| formula | space group | method | result |
|---|---|---|---|
| Ge7 Si1 | P3m1, No. 156 | GFN1-xTB (tight binding) | unit cell volume 192.1 Å³; number of formula units Z 1 |
| Al1 Ni2 Zr1 | Fm-3m, No. 225 | PBEsol | unit cell volume (Z = 4) 222.2 Å³; volume per atom 13.89 Å³ |
| C1 Cd1 S1 Si1 | P3m1, No. 156 | PBEsol | volume of the unit cell 72.05 Å³; number of atoms in the cell 4 |
| Ge2 Li1 N3 | Cmc21, No. 36 | r2SCAN | unit cell volume (24 atoms) 269.7 Å³; volume per atom 11.24 Å³ |
| Cu3 Nb1 Se4 | I-42m, No. 121 | PET-OMat-S (machine-learned potential) | volume of the unit cell 356.3 Å³; number of formula units Z 2; volume per atom 22.27 Å³ |
| Ba1 Cu1 F1 S1 | P4/nmm, No. 129 | PET-OMat-S (machine-learned potential) | cell volume V (8 atoms) 155.7 Å³ |
| Ac3 Al1 Cu2 O9 | P-3m1, No. 164 | r2SCAN | unit cell volume (Z = 1) 178.0 Å³ |
| tetragonal YC2 | - | PET-OMat-S (machine-learned potential) | cell volume V 83.76 Å³; number of formula units Z 2 |
| InSiS3 | P-31m | HSE06 | unit-cell volume (10 atoms) 253.5 Å³; volume per atom 25.35 Å³ |
| N5 Ti3 V2 | R-3m, No. 166 | PET-MAD-S 1.6 (machine-learned potential) | volume of the unit cell (hexagonal axes) 274.9 Å³; number of atoms in the cell 30; volume per atom 9.164 Å³ |
| TaWMoS6 | Cm | rev-vdW-DF2 | unit cell volume 327.0 Å³; number of atoms in the cell 18; volume per atom 18.16 Å³ |
| As1 Hg6 Nd1 | P4/nmm, No. 129 | r2SCAN | volume of the conventional unit cell (16 atoms) 432.0 Å³ |